First-principles data

compound	symmetry	method	reflectivity (450 nm) [%]	reflectivity (550 nm) [%]	reflectivity (633 nm) [%]	reflectivity (650 nm) [%]
MgRh4Zn2Ga	P4/mmm	DFT-r2SCAN	50	49	48	48
orthorhombic Rh3 Ru3 Ta2	Pmmm	DFT-r2SCAN	63	58	56	55
monoclinic P2 Pd1 Sn4	P2/m	r2SCAN+rVV10	43	49	46	46
hexagonal As1 Bi2 Ti6	P-62m	DFT-r2SCAN	46	47	56	57
Sc4Pd2Ga	R-3m	DFT-r2SCAN	40	43	50	51
monoclinic Ag7 Au2 Pt2	C2/m	DFT-r2SCAN	55	60	63	64
tetragonal Fe1 O6 Sr2 Tc1	I4/m	r2SCAN+U	19	14	16	19
hexagonal Ca10 Pt7 Si3	P6$_{3}$/mcm	DFT-r2SCAN	38	57	62	62